RbC4N5 (P21/c); r²SCAN; C46: 0.6 GPa
In4CuEu (Cmcm); r²SCAN; C11: 95.2 GPa; C12: 30.6 GPa; C13: 45.0 GPa; C22: 102 GPa; C23: 29.6 GPa; C33: 87.4 GPa
Ba2P2O7 (P1); r²SCAN; C44: 32.7 GPa; C55: 21.7 GPa; C66: 41.8 GPa; C14: -2.4 GPa; C15: -7.9 GPa; C16: 4.1 GPa
TaSr2N3 (Cmc21); r²SCAN; C11: 140 GPa; C12: 84.0 GPa; C13: 63.5 GPa; C22: 147 GPa; C23: 74.0 GPa; C33: 105 GPa
α-LaS2; r²SCAN; C46: 2.8 GPa
SnS (Cmc21); r2SCAN+rVV10; C44: 18.7 GPa; C55: 38.4 GPa; C66: 21.1 GPa
Cd3Se2S (Cc); r2SCAN+rVV10 and r2SCAN; C11: 82.3 GPa; C12: 47.1 GPa; C13: 42.1 GPa; C22: 82.2 GPa; C23: 42.3 GPa; C33: 87.0 GPa
C4H3Cl4O4Rb (P-1); r2SCAN+rVV10; C45: 0.5 GPa; C46: 0.5 GPa; C56: 0.0 GPa